Simulation summary

Within r2SCAN+U, Ba4MgU3O12 in C2/m, monoclinic is found to have a magnetic moment of 4.0 μB per formula unit.
Within r2SCAN+rVV10, BaWC2 in Pbca, orthorhombic is found to have a net magnetic moment of 0.00 μB per formula unit.
GeTe (germanium telluride) in Cmc21, orthorhombic was studied in r2SCAN+rVV10, where its magnetic moment equals 0.00 μB/formula unit.
Within PBEsol, Ti2CrN3 in C2/m (remark: other calculations of this phase find no net moment) is found to have a magnetic moment of 1.95 μB/formula unit.
Sn2NiF6 in P-3, trigonal was studied in HISS (remark: other calculations of this phase find no net moment), where its total spin moment equals 2.00 μB per formula unit.
Within r2SCAN, AuMnSi in F-43m, cubic (remark: another spin order may be lower) is found to have a net moment of 4.08 μB/formula unit.
CaCuGe2O6 in C2/c, monoclinic was studied in r2SCAN, where its net magnetic moment equals 0.00 μB/formula unit.
Within r2SCAN, KSr2Cu2 in P-6m2, hexagonal is found to have a magnetic moment of 0.00 μB per formula unit.
Within MS2, LuFe6Ge3Si3 in P-6m2, hexagonal (remark: another spin order may be lower) is found to have a total spin moment of 8.11 μB/formula unit.
YSb5O14 in P21, monoclinic was studied in r2SCAN, where its total magnetic moment equals 0.00 μB/formula unit.
CaVO2 in R-3m was studied in r2SCAN+rVV10, where its net magnetic moment equals 0.00 μB/formula unit.
Within r2SCAN, Pt2ZnGa2Ge in Pnma, orthorhombic is found to have a magnetic moment of 0.00 μB/formula unit.
CsRbAgIBr2 in Pnma, orthorhombic was studied in HSEsol, where its magnetic moment equals 0.00 μB/formula unit.
Within r2SCAN, Co5Ga6 in Immm, orthorhombic is found to have a total spin moment of 0.00 μB per formula unit.
K2InTiCl6 in R-3 was studied in HSE06 (remark: another spin order may be lower), where its total magnetic moment equals 1.0 μB/formula unit.
CsAlSiS4 in C2, monoclinic was studied in r2SCAN+rVV10, where its net magnetic moment equals 0.00 μB/formula unit.